Compound  Theory  Remark  Result
amorphous Ge0.25Te0.2Se0.55  r²SCAN+rVV10  a learned potential made the glass; this method failed its lab check; its conductivities tend to be low  Allen-Feldman thermal conductivity (100 K) 0.117 W/(m K); Allen-Feldman thermal conductivity (150 K) 0.124 W/(m K); Allen-Feldman thermal conductivity (200 K) 0.127 W/(m K); Allen-Feldman thermal conductivity (250 K) 0.129 W/(m K); Allen-Feldman thermal conductivity (400 K) 0.131 W/(m K); Allen-Feldman thermal conductivity (500 K) 0.131 W/(m K)
amorphous Si78Zr22 oxide  r²SCAN+rVV10  a learned potential made the glass; this method failed its lab check; its conductivities tend to be low  Allen-Feldman thermal conductivity (600 K) 0.902 W/(m K)
amorphous Sb37Ge30Se33  r²SCAN+rVV10  a learned potential made the glass; this method failed its lab check; its conductivities tend to be low  Allen-Feldman thermal conductivity (100 K) 0.154 W/(m K); Allen-Feldman thermal conductivity (150 K) 0.162 W/(m K); Allen-Feldman thermal conductivity (200 K) 0.165 W/(m K); Allen-Feldman thermal conductivity (250 K) 0.167 W/(m K); Allen-Feldman thermal conductivity (400 K) 0.168 W/(m K); Allen-Feldman thermal conductivity (500 K) 0.169 W/(m K)
amorphous Sb15Te56S20Se9  r²SCAN+rVV10  a learned potential made the glass; this method failed its lab check; its conductivities tend to be low  Allen-Feldman thermal conductivity (600 K) 0.144 W/(m K)
amorphous Si50N39H11 at 2.552 g/cm³  r²SCAN+rVV10  a learned potential made the glass; this method failed its lab check; its conductivities tend to be low  Allen-Feldman thermal conductivity (600 K) 1.14 W/(m K)
amorphous B0.54Si0.31Ti0.15O1.73  r²SCAN+rVV10  a learned potential made the glass; this method failed its lab check; its conductivities tend to be low  Allen-Feldman thermal conductivity (100 K) 0.338 W/(m K); Allen-Feldman thermal conductivity (150 K) 0.453 W/(m K); Allen-Feldman thermal conductivity (200 K) 0.538 W/(m K); Allen-Feldman thermal conductivity (250 K) 0.604 W/(m K); Allen-Feldman thermal conductivity (400 K) 0.737 W/(m K); Allen-Feldman thermal conductivity (500 K) 0.794 W/(m K)
amorphous Zr0.58Ta0.3Si0.12O2.15  r²SCAN+rVV10  a learned potential made the glass; this method failed its lab check; its conductivities tend to be low  Allen-Feldman thermal conductivity (600 K) 1.04 W/(m K)
amorphous Ag15Se60Te25  r²SCAN+rVV10  a learned potential made the glass; this method failed its lab check; its conductivities tend to be low  Allen-Feldman thermal conductivity (100 K) 0.152 W/(m K); Allen-Feldman thermal conductivity (150 K) 0.158 W/(m K); Allen-Feldman thermal conductivity (200 K) 0.160 W/(m K); Allen-Feldman thermal conductivity (250 K) 0.162 W/(m K); Allen-Feldman thermal conductivity (400 K) 0.163 W/(m K); Allen-Feldman thermal conductivity (500 K) 0.163 W/(m K)
amorphous Sn0.53Zn0.22Si0.15In0.1O1.73  r²SCAN+rVV10  a learned potential made the glass; this method failed its lab check; its conductivities tend to be low  Allen-Feldman thermal conductivity (600 K) 0.839 W/(m K)
amorphous Si39La31Zr30 oxide  r²SCAN+rVV10  a learned potential made the glass; this method failed its lab check; its conductivities tend to be low  Allen-Feldman thermal conductivity (100 K) 0.366 W/(m K); Allen-Feldman thermal conductivity (150 K) 0.490 W/(m K); Allen-Feldman thermal conductivity (200 K) 0.576 W/(m K); Allen-Feldman thermal conductivity (250 K) 0.637 W/(m K); Allen-Feldman thermal conductivity (400 K) 0.738 W/(m K); Allen-Feldman thermal conductivity (500 K) 0.771 W/(m K)
amorphous Si0.91O0.09 (2.122 g/cm3)  r²SCAN+rVV10  a learned potential made the glass; this method failed its lab check; its conductivities tend to be low  Allen-Feldman thermal conductivity (100 K) 0.415 W/(m K); Allen-Feldman thermal conductivity (150 K) 0.542 W/(m K); Allen-Feldman thermal conductivity (200 K) 0.612 W/(m K); Allen-Feldman thermal conductivity (250 K) 0.652 W/(m K); Allen-Feldman thermal conductivity (400 K) 0.704 W/(m K); Allen-Feldman thermal conductivity (500 K) 0.718 W/(m K)
amorphous Ti0.56Ta0.44O2.22  r²SCAN+rVV10  a learned potential made the glass; this method failed its lab check; its conductivities tend to be low  Allen-Feldman thermal conductivity (600 K) 1.04 W/(m K)
amorphous Ge0.35Te0.35Se0.3  r²SCAN+rVV10  a learned potential made the glass; this method failed its lab check; its conductivities tend to be low  Allen-Feldman thermal conductivity (600 K) 0.140 W/(m K)
amorphous In43Zn39Sn18 oxide  r²SCAN+rVV10  a learned potential made the glass; this method failed its lab check; its conductivities tend to be low  Allen-Feldman thermal conductivity (600 K) 0.871 W/(m K)
amorphous Zr0.85Ta0.09Si0.06O2.045  r²SCAN+rVV10  a learned potential made the glass; this method failed its lab check; its conductivities tend to be low  Allen-Feldman thermal conductivity (600 K) 1.16 W/(m K)
amorphous In0.1Ge0.38Se0.52  r²SCAN+rVV10  a learned potential made the glass; this method failed its lab check; its conductivities tend to be low  Allen-Feldman thermal conductivity (600 K) 0.211 W/(m K)